Mo₂Ru (P3̄m1, trigonal) by r²SCAN-L => unit cell volume 91.54 Å³, number of atoms in the cell 6
LuAlF₆ (Pn3̄, cubic) by r2SCAN meta-GGA => unit cell volume 467.2 Å³, number of formula units Z 4, volume per atom 14.60 Å³
Au₂CdSn (Pm, monoclinic) by r2SCAN meta-GGA => unit cell volume (Z = 1) 84.04 Å³
TiV3Mo3 (P-1) by r2SCAN meta-GGA => unit cell volume (14 atoms) 205.9 Å³, volume per atom 14.71 Å³
Cu2TlBSe4 (I-4) by r²SCAN0 => unit cell volume 333.3 Å³, number of formula units Z 2
VW3 (Fm-3m) by r2SCAN meta-GGA => unit cell volume 243.5 Å³, number of atoms in the cell 16
CdZn₄S₄Se (R3m, rhombohedral) by DFT (PBEsol) => unit cell volume (hexagonal axes) 623.6 Å³, number of atoms in the cell 30
Co₂GaGe₂ (P3̄m1, trigonal) by r2SCAN meta-GGA => unit cell volume (Z = 1) 67.15 Å³
Sc₂Pt₁₀SbAs (I4/mmm, tetragonal) by vdW-DF3-opt1 => unit cell volume 467.8 Å³, number of formula units Z 2
TlCuZrTeS₂ (Cmcm, orthorhombic) by r²SCAN+rVV10 => unit cell volume 596.4 Å³, number of atoms in the cell 24, volume per atom 24.85 Å³
SbInO₃ (R3c, rhombohedral) by HSE06 hybrid DFT (remark: doubtful) => unit cell volume (hexagonal axes, Z = 6) 476.3 Å³
K₂NCl (P6̄m2, hexagonal) by PET-MAD-S 1.6 (machine-learned potential) => unit cell volume 219.5 Å³, number of formula units Z 2